Calculated properties

compound & space group & method & remark & result \\
\hline
K$_5$NaSe$_3$ & P-62m, No. 189 & PET-MAD-S 1.6+D3(BJ) (machine-learned potential) & - & unit cell volume 307.5 Å³; number of atoms in the cell 9 \\
TaTi$_3$Mo$_2$Pt$_2$ & I4mm, No. 107 & HSEsol & - & cell volume (16 atoms) 247.0 Å³ \\
Au2WSiTe5 & P-1 & r2SCAN+rVV10 & - & conventional cell volume 1007 Å³; number of formula units Z 4 \\
NaIO$_3$ & Pnma, No. 62 & r²SCAN & - & unit-cell volume (20 atoms) 295.6 Å³; volume per atom 14.78 Å³ \\
PbMgSSe & P-4m2, No. 115 & HISS+SOC & - & cell volume (8 atoms) 242.0 Å³ \\
MnP$_2$O$_6$ & C2/c, No. 15 & r2SCAN+U & - & unit cell volume 436.7 Å³; number of formula units Z 4 \\
Y$_2$AgAu$_3$ & P4mm, No. 99 & r²SCAN & - & unit cell volume 125.9 Å³; number of atoms in the cell 6; volume per atom 20.98 Å³ \\
MnS & P6$_3$/mmc, No. 194 & GGA-PBEsol & not the ground state & unit-cell volume (Z = 2) 49.66 Å³ \\